Simulation summary

crystal, symmetry, theory, width of the photon-energy range with hyperbolic dispersion [eV], average interband ε₂ between 800 and 2500 nm
orthorhombic AgTeBr4, "Cccm, no. 66", r2SCAN+rVV10, 1.89, 5.7
orthorhombic InPt7B2, "C222, no. 21", r2SCAN meta-GGA, 0.00, 47
orthorhombic PdSc3, "Pnma, no. 62", r2SCAN meta-GGA, 0.00, 29
monoclinic Ni5Si2, "C2/c, no. 15", r2SCAN meta-GGA, 0.00, 38
tetragonal CuNi4, "I4/m, no. 87", r2SCAN meta-GGA, 0.00, 53
orthorhombic Ga4AgPd, "Fddd, no. 70", r2SCAN meta-GGA, 0.00, 25
orthorhombic IrCaSi2, "Cmcm, no. 63", r2SCAN meta-GGA, 0.00, 22
tetragonal GaIn2Sc, "P4/mmm, no. 123", r2SCAN meta-GGA, 0.00, 32
CaLa2MgNi, P4/mmm, r2SCAN meta-GGA, 0.00, 31
tetragonal Ga2Y3, "P4/mbm, no. 127", r2SCAN meta-GGA, 0.00, 38
Au7Sn2Ge2, C2/m, r2SCAN meta-GGA, 0.00, 69
monoclinic Zn11AuY, "C2/m, no. 12", r2SCAN meta-GGA, 0.00, 46
hexagonal Pt5K, "P6/mmm, no. 191", r2SCAN meta-GGA, 0.00, 52
orthorhombic Bi4Au2Sr, "Cmmm, no. 65", r2SCAN+rVV10, 0.00, 49
monoclinic Pt2Ca3Sr2, "C2/m, no. 12", r2SCAN meta-GGA, 0.00, 35
tetragonal Zn2La3Ca, "P4/mmm, no. 123", r2SCAN meta-GGA, 0.00, 45